{"formula": "Ag₂NiMnO₄", "sg": "P2/c", "xc": "r²SCAN+U", "net magnetization [T]": 0.00, "energy of the lowest non-ferromagnetic order relative to the ferromagnetic state [meV per magnetic atom]": -13}
{"formula": "RbPuSiS₄", "sg": "P1̄", "xc": "r²SCAN+rVV10", "net magnetization [T]": 0.32}
{"formula": "CsBiVI₆", "sg": "P312", "xc": "r²SCAN+U+rVV10", "net magnetization [T]": 0.081}
{"formula": "Fe13Si2", "sg": "C2/m", "xc": "DFT-r2SCAN", "net magnetization [T]": 2.19, "spin polarization of the density of states at the Fermi level [%]": -27}
{"formula": "NaTlOsF₆", "sg": "P312", "xc": "DFT-r2SCAN", "net magnetization [T]": 0.14}
{"formula": "ScCoSn", "sg": "Pnma", "xc": "DFT-r2SCAN", "net magnetization [T]": 0.00, "absolute spin polarisation at the Fermi level [%]": 0.00, "energy of the lowest non-ferromagnetic order relative to the ferromagnetic state [meV per magnetic atom]": -64}
{"formula": "Fe13Co3", "sg": "P4/mmm", "xc": "DFT-r2SCAN", "net magnetization [T]": 2.51, "spin polarization of the density of states at the Fermi level [%]": -48}
{"formula": "Cs2Ba2NpO6", "sg": "C2/m", "xc": "DFT-r2SCAN", "net magnetization [T]": 0.045}
{"formula": "MgPu₂Cl₆", "sg": "C2/m", "xc": "r²SCAN+rVV10", "net magnetization [T]": 0.59}
{"formula": "NaEuHfNbO₆", "sg": "F4̄3m", "xc": "DFT-r2SCAN", "net magnetization [T]": 0.62}
{"formula": "Ni6GaGe", "sg": "P4/mmm", "xc": "DFT-r2SCAN", "net magnetization [T]": 0.18, "spin polarization of the density of states at the Fermi level [%]": -75}
{"formula": "SrNpF₆", "sg": "Fm3̄m", "xc": "DFT-r2SCAN", "net magnetization [T]": 0.18}
{"formula": "Gd₄Ru₆O₁₉", "sg": "I23", "xc": "DFT-r2SCAN", "net magnetization [T]": 1.24, "spin polarization of the density of states at the Fermi level [%]": -100}
{"formula": "La6MnSb2", "sg": "P-62m", "xc": "r²SCAN+rVV10", "net magnetization [T]": 0.049, "spin polarization of the density of states at the Fermi level [%]": 17}
{"formula": "La₂ScSb₂", "sg": "P4/mbm", "xc": "r²SCAN+rVV10", "net magnetization [T]": 0.058, "spin polarization of the density of states at the Fermi level [%]": 66}
{"formula": "K₂NiPuO₆", "sg": "I4/mmm", "xc": "r²SCAN+U", "net magnetization [T]": 0.18}
{"formula": "Y₂TiRuSi₂", "sg": "P4̄m2", "xc": "DFT-r2SCAN", "net magnetization [T]": 0.077, "spin polarization of the density of states at the Fermi level [%]": 24}
{"formula": "Ti₆PtGa", "sg": "Pm3̄", "xc": "DFT-r2SCAN", "net magnetization [T]": 0.060, "spin polarization of the density of states at the Fermi level [%]": 3}
{"formula": "KPu₂S₃", "sg": "P6₃/mmc", "xc": "r²SCAN+rVV10", "net magnetization [T]": 0.85, "spin polarization of the density of states at the Fermi level [%]": 100}
{"formula": "inverse Heusler Fe₂RhGe", "xc": "DFT-r2SCAN", "net magnetization [T]": 1.25, "spin polarization of the density of states at the Fermi level [%]": -22}
{"formula": "La₁₆Al₁₃", "sg": "P6̄2m", "xc": "DFT-r2SCAN", "net magnetization [T]": 0.006, "spin polarization of the density of states at the Fermi level [%]": 4}
{"formula": "K₂NaNiF₆", "sg": "I4/mmm", "xc": "r²SCAN+U", "net magnetization [T]": 0.086}
{"formula": "VO₂ (vanadium dioxide)", "sg": "Pnma", "xc": "r²SCAN+U", "net magnetization [T]": 0.35}
{"formula": "RbMgUTe₃", "sg": "P2₁/m", "xc": "r²SCAN+rVV10", "net magnetization [T]": 0.15}